Q: What does HISS give for tetragonal WGeSi in I4mm?
A: The conventional cell volume is 83.64 Å³ and the number of atoms in the cell is 6.

Task: estimate the r2SCAN+rVV10 result for trigonal Cr2MoS2Se4 in P3m1.
Answer: conventional cell volume 172.9 Å³ and number of formula units Z 1